ScCoNiB2 in I-4m2, #119 by r²SCAN → formation energy -0.60 eV per atom
Hf3TiS4Se4 in Pm, #6, 2D slab, 1 monolayer by SevenNet-0+D3(BJ) (machine-learned potential) → cleavage energy 0.45 J/m²
BaLaSi4N7 in P63mc, #186, at a temperature of 300 K by r²SCAN → cubic forces at classical thermal displacements percent of harmonic 13, four phonon percent of heat carrying phonons scattering 6, tunnelling percent of conductivity 10
RbSnSe2S in P-1, #2, at a temperature of 300 K by r²SCAN+rVV10 → lattice thermal conductivity (a) 1.0 W/(m K), lattice thermal conductivity (b) 0.42 W/(m K), lattice thermal conductivity (c) 0.72 W/(m K)
aluminium monotelluride in C2/m, #12, at the lattice parameters of GaTe by HSE06@PBE → calculated band gap 1.96 eV
Ni2Si4O11 in P1 by r²SCAN+U → volume 13.2 Å³ per atom
Zn2Fe7O12 in I41/amd, #141 by r²SCAN+U → energy above hull 6 meV/atom, density 5.21 g/cm³
Mg3Ta2O8 in R-3m by GGA-PBEsol → shear modulus (Hill average) 57.66 GPa, Young's modulus (Hill average) 148.7 GPa, elastic constant C11 193.5 GPa, elastic constant C12 71.20 GPa, elastic constant C13 77.32 GPa
SrSc2S4 in Pnma, #62 by r²SCAN → bulk over shear modulus 1.75, longitudinal sound speed 6.30 km/s, transverse sound speed 3.59 km/s, mean sound speed 3.99 km/s, Debye temperature 426 K, minimum lattice thermal conductivity 0.96 W/(m K)
Cmcm Y3Ge4(001) on P63/mmc WS2(0001) by r²SCAN+rVV10 (remark: this method failed a lab check: work of separation) → work of separation 0.72 J/m²
Ni4TiGeO8 in F-43m, #216 by r²SCAN+U → bulk modulus 201 GPa
Ba4PdO6 in R-3c by r²SCAN shifted to the HSE06 gap → refractive index at 589 nm (across c) 2.26, refractive index at 589 nm (along c) 2.29
La2CoO4 in P42/ncm by r²SCAN → formation energy -2.94 eV per atom
Ba2YInTe5 in Cmc21, #36, (100) facet, top layer Ba2YInTe5, then Ba2YInTe5 by r²SCAN+rVV10 → filled surface states above valence top 0.12 eV, tensile surface stress averaged over directions 0.1 N/m
hexagonal NaO(10-10)/NaCl-type LiI(100) by r²SCAN+rVV10 → work of separation 1.02 J/m², shortest distance across 1.85 Å, interface dipole -1.87 eV
Sc2AgAu in P4/mmm, #123 by r²SCAN → plasma frequency 5.19 eV, rms Fermi velocity 5.54 ×10⁵ m/s, resistivity times mean free path 10.5 ×10⁻¹⁶ Ω m², lowest plasma frequency 5.08 eV, highest plasma frequency 5.40 eV, resistivity times mean free path along best axis 9.79 ×10⁻¹⁶ Ω m²
Rh6Sn5Bi in P31m, #157, (0001) facet by r²SCAN → surface energy 1.14 J/m²
Y3Ni2Pd in P4/mmm, #123 by r²SCAN → electrons per atom (filled shells, Y 4d) 2.2, band centre from the Fermi level (filled shells, Y 4d) -2.24 eV, electrons per atom (filled shells, Ni 3d) 8.9, band centre from the Fermi level (filled shells, Ni 3d) -1.78 eV, electrons per atom (filled shells, Pd 4d) 9.3, band centre from the Fermi level (filled shells, Pd 4d) -3.49 eV
Cd4TeSe3 in P-43m, #215 by r²SCAN+rVV10 → energy above hull 11 meV/atom, cohesive energy 2.65 eV/atom, density 5.66 g/cm³, formation energy with spin-orbit coupling -0.659 eV/atom
SnGe4S2Te3 in R3m, #160, (11-20) facet, 6.1 Å thick film by SOGGA → surface electron affinity 4.21 eV
Hg3Te2S in Cmc21, #36 by r²SCAN+rVV10 → nearest neighbours (Hg–S) 2.55 Å, nearest neighbours (Hg–Te) 2.82 Å
Ba4InSbO8 in Cmmm, electrons by HSE06 with spin–orbit coupling → Seebeck coefficient at 300 K (doping 1e+18 per cm³) -372 μV/K, Seebeck coefficient at 300 K (doping 1e+19 per cm³) -184 μV/K, Seebeck coefficient at 300 K (doping 1e+20 per cm³) -55 μV/K
TiTa6Nb in Amm2, #38 by r²SCAN → states at the Fermi level per eV per atom of its element (Ti 3d) 1.60, states at the Fermi level per eV per atom of its element (Ta 5d) 1.10, states at the Fermi level per eV per atom of its element (Nb 4d) 1.14
Sr2IrGa2 in C2/m, #12, (010) facet, 8.7 Å thick film by HSE (remark: doubtful: it includes the strain energy of another functional's geometry) → surface energy 0.78 J/m²